Calculated properties

ScMn2Si (scandium manganese silicide) (#5) by r2SCAN → net moment 0.00 μB per formula unit
Fe3GaN (iron gallium nitride) (#166) by r2SCAN → net moment 0.00 μB per formula unit
NiMnSc2O6 (P21/c) by r2SCAN (remark: the magnetic order is undecided) → magnetic moment 1.0 μB/formula unit
BeGaPSe (R3m) by HSE06+D3 → total spin moment per formula unit 0.00 μB
wolframite-type MnMoO4 (#13) by PBE (remark: in its own antiferromagnetic order) → magnetic moment 0.00 μB per formula unit
Li2TiN2 (lithium titanium nitride) (#142) by r2SCAN → net moment 0.00 μB per formula unit
ScCoNiSi2 (I-4m2) by r2SCAN → magnetic moment per formula unit 1.14 μB
AgZn3GaS5 (C2221) by HSE06 → total spin moment 0.00 μB per formula unit
SrRh2Sb2 (strontium rhodium antimonide) (#139) by r2SCAN+rVV10 (remark: the magnetic order is undecided) → magnetic moment 0.93 μB per formula unit
Na2BeSnS4 (sodium beryllium tin sulfide) (#82) by HSE06 → magnetic moment 0.00 μB/formula unit
BaVO3 (Pm-3m) by PBE+U → net magnetic moment 1.0 μB/formula unit
Ba2UNiO6 (barium uranium nickel oxide) (#225) by r2SCAN → magnetic moment per formula unit 2.0 μB
Sr3LaWN5 (C2/c) by r2SCAN → magnetic moment 0.00 μB per formula unit
CaNb2CN2 (#164) by r2SCAN → net magnetic moment 0.00 μB per formula unit
Na3AgO2 (sodium silver oxide) (#72) by r2SCAN → net magnetic moment 0.00 μB per formula unit
Mn3CoB4 (manganese cobalt boride) (#6) by r2SCAN → total spin moment 6.44 μB/formula unit